Computed values

compound  symmetry  lab value  method  enthalpy of formation [eV per atom]
orthorhombic CaAl2  Imma  CaAl2 (Fd-3m): formation enthalpy -100 kJ/mol  r²SCAN  -0.33